PbGa2PdCa (I4mm, #107) was studied in HSE06 hybrid DFT, where its volume of the unit cell (Z = 2) equals 220.9 Å³.
Within DFT (PBEsol), AlAgRuMo5 (Pmm2, #25) is found to have a volume of the unit cell (8 atoms) of 119.9 Å³.
Within TPSS, NiCoIrMo (Pmmm, #47) is found to have a volume of the unit cell of 50.34 Å³, a number of atoms in the cell of 4 and a volume per atom of 12.59 Å³.
Within SevenNet-l3i5 (machine-learned potential), Co3Zr3Ge2Si (P-6, #174) is found to have a volume of the unit cell (Z = 1) of 137.8 Å³ and a volume per atom of 15.31 Å³.
Bi3Ag4Zn4Sb (I4mm, #107) was studied in DFT (PBEsol), where its volume of the unit cell equals 490.4 Å³, its number of formula units Z equals 2 and its volume per atom equals 20.43 Å³.
PaHg3Se2F6 (C2/m, #12) was studied in r²SCAN+rVV10, where its volume of the unit cell (24 atoms) equals 463.0 Å³.
NiYAs (P63/mmc, #194) was studied in HSE06 hybrid DFT, where its volume of the unit cell (Z = 2) equals 107.7 Å³.
Within rigid-ion Morse (force field), CaSr2O3 (P-3m1, #164) is found to have a volume of the unit cell (Z = 1) of 94.70 Å³.
wurtzite InP (P63mc) was studied in DFT (PBE), where its volume of the unit cell (4 atoms) equals 105.4 Å³ and its volume per atom equals 26.34 Å³.
Mn3CaO4 (P63mc, #186) was studied in r2SCAN meta-GGA, where its volume of the unit cell equals 222.2 Å³ and its number of formula units Z equals 2.
Within r²SCAN+rVV10, In2BiTe4 (I4/m, #87) is found to have a volume of the unit cell (Z = 2) of 500.6 Å³ and a volume per atom of 35.76 Å³.
Within SevenNet-0 (machine-learned potential), Ge2SiN4 (Cc, #9) is found to have a volume of the unit cell (28 atoms) of 305.9 Å³.
Within PET-OMat-S (machine-learned potential), Zn3PbSe2Te2 (R3m, #160) is found to have a volume of the unit cell (hexagonal axes, 24 atoms) of 716.0 Å³.
Within DFT (PBEsol), Hg2Cd4SeTe5 (Cm, #8) is found to have a volume of the unit cell (24 atoms) of 800.2 Å³.
Within r2SCAN meta-GGA, Cu7Mo3Ti3 (R3m, #160) is found to have a volume of the unit cell (hexagonal axes, 39 atoms) of 523.7 Å³.
Al6ZnTi (P4/mmm, #123) was studied in r2SCAN meta-GGA, where its volume of the unit cell (Z = 1) equals 126.4 Å³ and its volume per atom equals 15.80 Å³.